Computed values

At the HSE06 level, orthorhombic RbPSe6 in Pca2_1 (on the r2SCAN+rVV10 structure) shows a calculated minimum direct band gap of 2.71 eV. According to HSE06, trigonal V3ICl7 in P3m1 has a calculated minimum direct band gap of 0.88 eV.